According to PET-OMat-S+D3(BJ) (machine-learned potential), TiNiGe (Pnma) (+1.5% (001) biaxial strain, out-of-plane dimension fixed) has a lowest zone-center optical phonon frequency (negative if imaginary) of 103.5 cm-1. According to PET-OMAD-S (machine-learned potential), Ag<sub>3</sub>BiS<sub>4</sub> (I-42m) has a lowest zone-center optical phonon frequency (negative if imaginary) of 35.81 cm-1. At the DFT-LDA level, GaSeBr (P2<sub>1</sub>/m) shows a lowest zone-center optical phonon frequency (negative if imaginary) of 44.53 cm-1. At the r2SCAN meta-GGA level, Tl2SrPbBr6 (R3) shows a lowest zone-center optical phonon frequency (negative if imaginary) of 30.25 cm-1, a one-third of the trace of the high-frequency dielectric tensor of 3.632, a direction-averaged n(0) of 1.906 and a birefringence Δn (n<sub>e</sub> − n<sub>o</sub>) of -0.040.